First-principles data

compound	space group	theory	result
tetragonal AlGaSb2	P-4m2	HSE06+D3	cell volume V (4 atoms) 111.6 Å³
orthorhombic Ga2AgAs2	Cmmm	DFT (LDA)	cell volume V (10 atoms) 184.9 Å³; volume per atom 18.49 Å³
YAlO3	Pnma	DFT-r2SCAN	cell volume V 203.6 Å³; number of atoms in the cell 20; volume per atom 10.18 Å³
tetragonal IrNdSb	I41md	SevenNet-l3i5 (machine-learned potential)	cell volume V 299.8 Å³; number of formula units Z 4
ScNbCr4	F-43m	MACE-MPA-0 (machine-learned potential)	cell volume V (Z = 4) 347.6 Å³
triclinic NH4Ge3O8B	P-1	DFT-r2SCAN	cell volume V (Z = 2) 362.1 Å³
trigonal GaYN2	P3m1	DFT-PBEsol	cell volume V 58.44 Å³; number of formula units Z 1
ZnGePAs	Cc	DFT-PBEsol	cell volume V 335.5 Å³; number of atoms in the cell 16
tetragonal Tl2PBi	I-42d	DFT-r2SCAN	cell volume V 540.0 Å³; number of atoms in the cell 16
orthorhombic VSnMnO6	Pbcn	r2SCAN+U+rVV10	cell volume V (36 atoms) 368.3 Å³
rhombohedral strontium subnitride	R-3m	PBE+D3(BJ)	cell volume V (hexagonal axes) 257.8 Å³; number of formula units Z 3
trigonal Hf2MgLiB6	P-3m1	DFT-r2SCAN	cell volume V (Z = 2) 218.2 Å³; volume per atom 10.91 Å³
rock-salt boron nitride	-	MACE-MPA-0 (machine-learned potential)	cell volume V 42.46 Å³; number of formula units Z 4
chalcopyrite LGSe	-	SevenNet-0 (machine-learned potential)	cell volume V (Z = 4) 388.0 Å³
D019 SnNi3	-	MACE-MPA-0 (machine-learned potential)	cell volume V (Z = 2) 103.3 Å³
KCrCl3	Pnma	DFT-PBE	cell volume V 488.0 Å³; number of atoms in the cell 20; volume per atom 24.40 Å³
Si3GeN4O2	P1	DFT-PBEsol	cell volume V 124.2 Å³; number of formula units Z 1; volume per atom 12.42 Å³
rhombohedral Cu4CdS5	R3m	DFT-PBEsol	cell volume V (hexagonal axes) 546.1 Å³; number of atoms in the cell 30
tetragonal ZrHf2C2N	P4/nmm	DFT-PBEsol	cell volume V (Z = 2) 145.2 Å³; volume per atom 12.10 Å³
ZrSiS4	I41/amd	DFT-HSE06	cell volume V (Z = 4) 504.9 Å³
rhombohedral Ti4Au2HgN3	R-3m	DFT-r2SCAN	cell volume V (hexagonal axes) 391.8 Å³; number of formula units Z 3
rhombohedral SnSrSc2O6	R3	rigid-ion Morse (force field)	cell volume V (hexagonal axes, 30 atoms) 388.3 Å³; volume per atom 12.94 Å³
Eu2OsH5	I4mm	DFT-r2SCAN	cell volume V 204.0 Å³; number of formula units Z 2
ilmenite-type calcium stannate	-	SevenNet-0 (machine-learned potential)	cell volume V (hexagonal axes) 415.7 Å³; number of formula units Z 6; volume per atom 13.86 Å³